We ran r2SCAN+U on Li2WO4 (Fd-3m) and found that its cell volume V (Z = 8) is 603.1 Å³ and its volume per atom is 10.77 Å³.
When Ag2Zn5Al (I4/mmm) is calculated with MACE-MPA-0 (machine-learned potential), the cell volume V is 249.9 Å³ and the number of formula units Z is 2.
We ran r2SCAN meta-GGA on CdSnAsP (I2_12_12_1) and found that its cell volume V is 429.7 Å³, its number of atoms in the cell is 16 and its volume per atom is 26.86 Å³.
We ran SevenNet-0 (machine-learned potential) on CsPbIClBr (Pmmm) and found that its cell volume V (5 atoms) is 222.6 Å³.
We ran r2SCAN+D3(BJ) on Hg2ZnO3 (Cmc2_1) and found that its cell volume V is 364.8 Å³, its number of formula units Z is 4 and its volume per atom is 15.20 Å³.
When GaInN2 (R-3m) is calculated with DFT (PBEsol), the cell volume V (hexagonal axes) is 131.9 Å³ and the number of formula units Z is 3.
We ran r2SCAN meta-GGA on Zn2SiSe4 (I-42m) and found that its cell volume V is 335.9 Å³ and its number of formula units Z is 2.
We ran DFT (PBEsol) on InNaS (R-3m) and found that its cell volume V (hexagonal axes) is 970.1 Å³ and its number of formula units Z is 12.
When SnGeAs2 (I-42d) is calculated with PET-MAD-S 1.6 (machine-learned potential) (remark: doubtful: it relaxed to a cell whose proportions differ from the given one's by over 8%), the cell volume V is 409.8 Å³ and the number of formula units Z is 4.
When K2Te5 (C2/m) is calculated with DFT-LDA, the cell volume V is 476.7 Å³, the number of atoms in the cell is 14 and the volume per atom is 34.05 Å³.
When In3NP2 (Imm2) is calculated with DFT (PBEsol), the cell volume V is 259.4 Å³ and the number of formula units Z is 2.
When FeAuO2 (P4_2/mcm) is calculated with r2SCAN+U, the cell volume V (Z = 2) is 122.2 Å³ and the volume per atom is 15.28 Å³.
We ran r2SCAN meta-GGA on SrPb2CdF8 (Pmmm) and found that its cell volume V (Z = 1) is 190.4 Å³ and its volume per atom is 15.87 Å³.
We ran DFT (PBEsol) on Zn5In2TeSe7 (Cm) and found that its cell volume V is 747.8 Å³, its number of formula units Z is 2 and its volume per atom is 24.93 Å³.
We ran HSE06 hybrid DFT on Y4HfZrZn6 (C2/m) and found that its cell volume V is 511.0 Å³ and its number of formula units Z is 2.
When CdHg3TeSe3 (Cm) is calculated with PET-OMat-S (machine-learned potential), the cell volume V (16 atoms) is 513.6 Å³.
When diindium selenide (In2Se) (P6_3/mmc) is calculated with r2SCAN meta-GGA, the cell volume V (Z = 2) is 168.0 Å³.
We ran r2SCAN meta-GGA on Fe5Al (Cmmm) and found that its cell volume V is 144.7 Å³ and its number of formula units Z is 2.
When Cu2MgS2 (Ibam) is calculated with HSEsol, the cell volume V (Z = 4) is 353.6 Å³.
When Cu2RhO3 (C2/m) is calculated with r2SCAN meta-GGA, the cell volume V (24 atoms) is 273.4 Å³.
When MgTlAs (P4/nmm) is calculated with DFT-LDA, the cell volume V is 140.0 Å³ and the number of atoms in the cell is 6.
When La3O2Se2 (C2/m) is calculated with r2SCAN meta-GGA, the cell volume V (Z = 4) is 647.4 Å³.
We ran r2SCAN meta-GGA on Y3Pt7Si4 (C2/m) and found that its cell volume V (Z = 2) is 476.0 Å³.
When sphalerite-type cadmium(II) selenide is calculated with HSE06 hybrid DFT, the cell volume V (Z = 4) is 232.4 Å³.